DFT results

[SevenNet-0 (machine-learned potential)] rhenium tungsten molybdenum oxide (Re2WMoO12) (P4mm): unit-cell volume = 226.3 Å³, number of formula units Z = 1
[DFT (r2SCAN)] barium calcium tungsten oxide (Ba2CaWO6) (Fm-3m): unit cell volume = 593.6 Å³, number of formula units Z = 4, volume per atom = 14.84 Å³
[BEEF-vdW] Hf3Te2Se (C2/m): cell volume V = 601.2 Å³, number of formula units Z = 4, volume per atom = 25.05 Å³
[PET-MAD-S 1.6 (machine-learned potential)] strontium digallide (SrGa2) (P6/mmm): cell volume (3 atoms) = 76.11 Å³
[DFT (r2SCAN)] Hf-Zr-Cu-Ga compound HfZrCu2Ga2 (P-3m1): cell volume V = 97.49 Å³, number of formula units Z = 1, volume per atom = 16.25 Å³
[DFT (r2SCAN)] Zn2OSe (I-42d): cell volume (Z = 4) = 262.6 Å³, volume per atom = 16.41 Å³
[PBE0] lithium chromium fluoride (Li9Cr2F15) (Cm): unit-cell volume (Z = 2) = 502.8 Å³
[DFT (r2SCAN)] Ca-Ir-Zn compound CaIr4Zn8 (I4/mmm): conventional cell volume (Z = 2) = 407.2 Å³
[DFT (r2SCAN)] vanadium disilicide (VSi2) (Fddd): volume of the unit cell = 300.2 Å³, number of formula units Z = 8, volume per atom = 12.51 Å³
[r2SCAN+rVV10] sodium uranium sulfide (Na2U3S8) (C2/m): unit cell volume (26 atoms) = 705.9 Å³, volume per atom = 27.15 Å³
[DFT (PBE)] B1 titanium(IV) carbide: cell volume V = 81.51 Å³, number of atoms in the cell = 8
[r2SCAN+rVV10] manganese tantalum sulfide (Mn2Ta9S6) (P-62m): conventional cell volume = 302.8 Å³, number of atoms in the cell = 17
[PET-MAD-S 1.6 (machine-learned potential)] francium rubidium potassium chloride (FrRbK2Cl4) (P2/m): conventional cell volume (8 atoms) = 289.4 Å³, volume per atom = 36.17 Å³
[PET-OMat-S (machine-learned potential)] Co-Al compound Co4Al (C2/m): cell volume V = 114.2 Å³, number of atoms in the cell = 10, volume per atom = 11.42 Å³
[DFT (r2SCAN)] Ag2Ta4O11 (R32): cell volume (hexagonal axes) = 625.3 Å³, number of atoms in the cell = 51, volume per atom = 12.26 Å³
[r2SCAN+rVV10] calcium diazide (Ca(N3)2) (Fddd): unit cell volume (56 atoms) = 721.3 Å³